Calculated properties

rhombohedral Os3RuSi4 (#146), gap: HSE06, wavelength: 589, thickness: 500 by r2SCAN with independent particles and HSE06's gap -> independent-particle electronic dielectric constant 20.19
rhombohedral AlInP2 (#166) by r²SCAN -> ρλ figure of merit for basal-plane transport 15.10 10⁻¹⁶ Ω m², ρλ figure of merit for c-axis transport 10.74 10⁻¹⁶ Ω m²
rhombohedral HfMnF6 (#148) by r²SCAN -> volume 16.0 A^3/atom
trigonal Re4ZrHf (#164) by r²SCAN -> ρ 16.29 g/cm³, signed distance to the hull of all other phases (positive above) 0 meV per atom, cohesive energy per atom 7.46 eV per atom, density of states at the Fermi level 0.71 per eV per atom
rhombohedral PdIrLi2 (#166) by r²SCAN -> formation energy -0.32 eV per atom
monoclinic Pt2TeSe3 (#10), +2% (001) biaxial strain, out-of-plane dimension fixed by LDA -> computed E_gap 0.00 eV
δ-Ni2Al3 (#164), uniaxial [0001] strain of +3% by r²SCAN -> phonon contribution to the basal-plane electrical resistivity at 300 K 4.708 micro-ohm cm, phonon-limited electrical resistivity ρc at 300 K 7.208 micro-ohm cm, electron-phonon coupling constant λ 0.138, electronic mean free path at T = 300 K 30.01 nm
orthorhombic Sn3Ca5Sr (#44) by r²SCAN -> magnetic moment per atom 0.00 μ_B/atom